Calculated properties

formula; symmetry; functional; remark; result
orthorhombic germanium diarsenide; Pbam, No. 55; r2SCAN + spin-orbit coupling; The undoped crystal's own electrons and holes change the coefficient by 10 μV/K or more up to 10¹⁸ per cm³ at 900 K, and the second set's often at heavier doping and lower temperature too. Those values hang on the gap, and on giving electrons and holes the same relaxation time. r2SCAN usually makes a gap too narrow. HSE06 gives these bands a gap of 1.24 eV; "Seebeck tensor component Saa at 600 K without doping 92 μV/K; Seebeck tensor component Saa at 900 K without doping 70 μV/K; Sb (undoped, 600 K) -416 μV/K; Sb (undoped, 900 K) -281 μV/K; Seebeck coefficient Sc of the undoped material at 600 K -652 μV/K; Seebeck coefficient Sc of the undoped material at 900 K -437 μV/K"
monoclinic MgY4Se7; Cm, No. 8; HSE06 + spin-orbit coupling; -; "thermopower S (undoped, best-conducting direction, 600 K) -888 μV/K; thermopower S (undoped, best-conducting direction, 900 K) -607 μV/K; zero-doping Seebeck coefficient at 600 K in the second most conductive principal direction 1097 μV/K; zero-doping Seebeck coefficient at 900 K in the second most conductive principal direction 823 μV/K; undoped Seebeck coefficient along the third-best conducting direction at 600 K -274 μV/K; undoped Seebeck coefficient along the third-best conducting direction at 900 K -203 μV/K"
cubic Sc4C3; I-43d, No. 220; HSE06 + spin-orbit coupling; -; "thermopower S (undoped, T = 600 K) 424 μV/K; thermopower S (undoped, T = 900 K) 401 μV/K"
Sc2Se2S; C2/m; r2SCAN + spin-orbit coupling; The undoped crystal's own electrons and holes change the coefficient by 10 μV/K or more up to 10¹⁸ per cm³ at 900 K, and the second set's often at heavier doping and lower temperature too. Those values hang on the gap, and on giving electrons and holes the same relaxation time. r2SCAN usually makes a gap too narrow. HSE06 gives these bands a gap of 1.41 eV; "thermopower S (undoped, best-conducting direction, 600 K) -168 μV/K; thermopower S (undoped, best-conducting direction, 900 K) -134 μV/K; zero-doping Seebeck coefficient at 600 K in the second most conductive principal direction -105 μV/K; zero-doping Seebeck coefficient at 900 K in the second most conductive principal direction -106 μV/K; undoped Seebeck coefficient along the third-best conducting direction at 600 K -1 μV/K; undoped Seebeck coefficient along the third-best conducting direction at 900 K -2 μV/K"